Q: What does PBE give for cubic SrRuO₃ (#221)?
A: The net moment per formula unit is 2.05 μB.

Q: What does r²SCAN+rVV10 give for LaPdO3 (Pnma)?
A: The magnetic moment per formula unit is 0.00 μB.

Task: estimate the r2SCAN result for CoPt5 (C2/m).
Answer: magnetic moment 4.04 μB per formula unit

Task: estimate the r2SCAN result for CuHgSI (#33).
Answer: net magnetic moment 0.00 μB per formula unit

Task: estimate the r2SCAN result for PbCuPt2O6 (Cmmm) (remark: another spin order may be lower).
Answer: magnetic moment 0.71 μB per formula unit

Task: estimate the r2SCAN result for Fe₂Se₃S (#4).
Answer: total magnetic moment per formula unit 0.00 μB

Q: What does r²SCAN+rVV10 give for AuZn₂AlPo₄ (#82)?
A: The total magnetic moment is 0.00 μB/formula unit.

Q: What does PBEsol+SOC give for SmCuO₂ (#166) (remark: other calculations of this phase find no net moment)?
A: The magnetic moment per formula unit is 4.96 μB.

Task: estimate the r2SCAN result for ScAu₂FeO₄ (#164) (remark: not the ground state).
Answer: total magnetic moment per formula unit 5.01 μB

Q: What does r²SCAN+rVV10 give for BP (#194)?
A: The net magnetic moment is 0.00 μB/formula unit.

Q: What does BEEF-vdW give for Hg₄MnSe₄Te (#82) (remark: another spin order may be lower)?
A: The magnetic moment per formula unit is 4.98 μB.

Task: estimate the r2SCAN result for AlRhF₆ (#14).
Answer: magnetic moment 0.00 μB/formula unit

Q: What does r2SCAN give for Al₂B₃ (#162)?
A: The net moment is 0.00 μB/formula unit.

Task: estimate the r²SCAN+U result for Mn2FeWO6 (P1) (remark: the magnetic order is undecided).
Answer: magnetic moment 6.0 μB/formula unit

Q: What does r2SCAN give for Mn₄FeIr₅ (#83)?
A: The net magnetic moment is 0.00 μB per formula unit.

Q: What does r2SCAN give for Ti₂MoTe₄ (#12)?
A: The total magnetization per formula unit is 0.00 Bohr magnetons.